With DFT-r2SCAN, we obtain for Ru4Rh3 (P63/m) a unit cell volume (14 atoms) of 190.2 Å³ and a volume per atom of 13.58 Å³.
With DFT-HSE06, we obtain for LaAgGa2Al (I-4m2) a unit cell volume of 205.9 Å³, a number of formula units Z of 2 and a volume per atom of 20.59 Å³.
With DFT-HSE06, we obtain for Mo8CuAg (P-1) a unit cell volume (10 atoms) of 153.3 Å³.
With DFT-r2SCAN, we obtain for Co3CuNi4 (P4/mmm) a unit cell volume of 85.99 Å³ and a number of atoms in the cell of 8.
Calculations on SnGeSi8 (Cm) with DFT-r2SCAN yield a unit cell volume of 431.7 Å³ and a number of formula units Z of 2.
With r2SCAN+rVV10, we obtain for B19 MoPt a unit cell volume (Z = 2) of 59.96 Å³.
With DFT-r2SCAN, we obtain for Ni2FeSi (P4/mmm) a unit cell volume of 43.24 Å³, a number of formula units Z of 1 and a volume per atom of 10.81 Å³.
With PET-MAD-S 1.6 (machine-learned potential), we obtain for TaC (P63mc) a unit cell volume of 223.6 Å³, a number of atoms in the cell of 16 and a volume per atom of 13.98 Å³.